DFT results

* orthorhombic KAuBr2 in Pnma: r2SCAN+rVV10 theoretical density 5.41 g/cm^3, formation energy with respect to competing phases 60 meV/atom, atomisation energy per atom 2.95 eV atom⁻¹
* hexagonal RaBa3Nb2O9 in P63/m: r2SCAN+rVV10 theoretical density 6.07 g/cm^3, formation energy with respect to competing phases 1 meV/atom, atomisation energy per atom 6.35 eV atom⁻¹
* rhombohedral Tm2LuScO6 in R3: r²SCAN theoretical density 8.24 g/cm^3, formation energy with respect to competing phases 52 meV/atom
* rhombohedral CoMnFe2O6 in R3: r2SCAN+U theoretical density 5.40 g/cm^3, formation energy with respect to competing phases 47 meV/atom
* tetragonal Co2PdPt in P4/mmm: r²SCAN theoretical density 13.05 g/cm^3, formation energy with respect to competing phases 46 meV/atom, atomisation energy per atom 4.86 eV atom⁻¹, N(EF) 0.70 per eV per atom
* monoclinic LiVOF3 in P21: r2SCAN+U theoretical density 3.12 g/cm^3
* La2Lu3Pd2Ag2 in Cmmm: r²SCAN theoretical density 8.99 g/cm^3, formation energy with respect to competing phases 87 meV/atom, atomisation energy per atom 4.33 eV atom⁻¹, N(EF) 0.87 per eV per atom
* monoclinic NH4(Cl2)(HCl)Cl in Cm: optB86b-vdW theoretical density 1.82 g/cm^3